compound; symmetry; case; functional; result
C4H6S4; P21/c, no. 14; -; r2SCAN+rVV10 shifted to the HSE06 gap; "refractive index at 589 nm nearly normal to the bc plane 2.23; refractive index (589 nm, 4° from c) 2.42; refractive index n along [010] at λ = 589 nm 3.10"
BrGdO3Te; Pnma, no. 62; -; r2SCAN; E(VB) − E(VB−1) in the spin channel of the valence-band maximum 0.00 eV
O5Sn2Zn; Cmcm, no. 63; electrons; r2SCAN+SOC; "Seebeck coefficient at 900 K and a carrier concentration of 1e+18 cm⁻³ -460 μV K⁻¹; Seebeck coefficient at 900 K and a carrier concentration of 1e+19 cm⁻³ -266 μV K⁻¹; Seebeck coefficient at 900 K and a carrier concentration of 1e+20 cm⁻³ -104 μV K⁻¹"
L12 GeNi3 (111) surface; Pm-3m, no. 221; -; r2SCAN; E_surf 1.81 J/m^2
PtAsP; P213; -; r2SCAN; "minimum As–P interatomic distance 2.30 Å; minimum Pt–P interatomic distance 2.41 Å"
LaO6PdSb; P312, no. 149; -; r2SCAN; energy spacing of the two uppermost valence bands 0.02 eV
CsO12P4Sm; P21/c, no. 14; -; r2SCAN; "minimum P–O interatomic distance 1.48 Å; minimum Sm–O interatomic distance 2.35 Å; minimum Cs–O interatomic distance 3.08 Å"
NP2Ru2Sr2; C2/m, no. 12; -; r2SCAN; "4d-projected local density of states at the Fermi level per eV per strontium atom 0.22; 4d-projected local density of states at the Fermi level per eV per ruthenium atom 0.77; 3p-projected local density of states at the Fermi level per eV per phosphorus atom 0.23; 2p-projected local density of states at the Fermi level per eV per nitrogen atom 0.31"